DFT results

When triclinic NiNaHP₂O₇ [No. 2] is calculated with r²SCAN+U, the E_hull is 0.0 meV per atom and the calculated density is 3.36 g cm⁻³. We ran r2SCAN on Y3Ga5ZrO14 [P321] and found that its E_hull is 80 meV per atom, its atomisation energy per atom is 5.99 eV atom⁻¹ and its calculated density is 5.45 g cm⁻³. When orthorhombic I₂BrCl [No. 36] is calculated with r²SCAN+rVV10, the E_hull is 38 meV per atom, the atomisation energy per atom is 1.55 eV atom⁻¹, the calculated density is 3.99 g cm⁻³ and the ΔHf (incl. SOC) is -0.127 eV atom⁻¹. When rhombohedral Ce₃K₄S₈ [No. 166] is calculated with r²SCAN+rVV10, the E_hull is 103 meV per atom, the atomisation energy per atom is 4.55 eV atom⁻¹ and the calculated density is 3.00 g cm⁻³.